First-principles data

r²SCAN+rVV10 gives Pt2Bi5 (C2/c) an average partial charge on platinum by Bader partitioning of -0.89 e and an average partial charge on bismuth by Bader partitioning of 0.36 e.

r²SCAN+rVV10 predicts that Ba(OH)2·3H2O (Pnma) has an average partial charge on barium by Bader partitioning of 1.68 e, an average partial charge on oxygen by Bader partitioning of -1.31 e and an average partial charge on hydrogen by Bader partitioning of 0.61 e.

r2SCAN predicts that La2O2(SO4) (I-42m) has an average partial charge on lanthanum by Bader partitioning of 2.21 e, an average partial charge on sulfur by Bader partitioning of 4.12 e and an average partial charge on oxygen by Bader partitioning of -1.42 e.

r2SCAN gives Mg8RhSn2 (Immm) an average partial charge on magnesium by Bader partitioning of 1.44 e, an average partial charge on rhodium by Bader partitioning of -5.50 e and an average partial charge on tin by Bader partitioning of -3.00 e.

r2SCAN predicts that Fe3Ni4Al (I4/mmm) has an average partial charge on iron by Bader partitioning of 0.24 e, an average partial charge on nickel by Bader partitioning of -0.66 e and an average partial charge on aluminum by Bader partitioning of 1.91 e.

r²SCAN+U+rVV10 gives Cu2TiF8 (C2/m) an average partial charge on copper by Bader partitioning of 1.46 e, an average partial charge on titanium by Bader partitioning of 2.60 e and an average partial charge on fluorine by Bader partitioning of -0.69 e.

r2SCAN gives YZn3As3 (P63/mmc) an average partial charge on yttrium by Bader partitioning of 1.83 e, an average partial charge on zinc by Bader partitioning of 0.60 e and an average partial charge on arsenic by Bader partitioning of -1.21 e.

r2SCAN predicts that Ta3WMo8 (Immm) has an average partial charge on tantalum by Bader partitioning of 0.62 e, an average partial charge on tungsten by Bader partitioning of -0.26 e and an average partial charge on molybdenum by Bader partitioning of -0.20 e.

r2SCAN gives Sc11Cu4Al9 (Cmmm) an average partial charge on scandium by Bader partitioning of 1.39 e, an average partial charge on copper by Bader partitioning of -1.68 e and an average partial charge on aluminum by Bader partitioning of -0.95 e.

r²SCAN+rVV10 predicts that Tl3Bi2NpTe6 (C2/m) has an average partial charge on thallium by Bader partitioning of 0.46 e, an average partial charge on bismuth by Bader partitioning of 0.84 e, an average partial charge on neptunium by Bader partitioning of 1.65 e and an average partial charge on tellurium by Bader partitioning of -0.79 e.

r2SCAN gives Hf6AuAl2 (P-62m) an average partial charge on hafnium by Bader partitioning of 0.79 e, an average partial charge on gold by Bader partitioning of -2.27 e and an average partial charge on aluminum by Bader partitioning of -1.24 e.

r2SCAN gives Hf6RhZn5 (Immm) an average partial charge on hafnium by Bader partitioning of 1.20 e, an average partial charge on rhodium by Bader partitioning of -2.03 e and an average partial charge on zinc by Bader partitioning of -1.04 e.